Calculated properties

Formula  Symmetry  Functional  Computed band gap in one spin channel [eV]
Ba4ScPu3O12  Im-3m  HSE06 hybrid DFT  5.61
Tl3CrSe4  I-43m  HSE06 hybrid DFT  2.40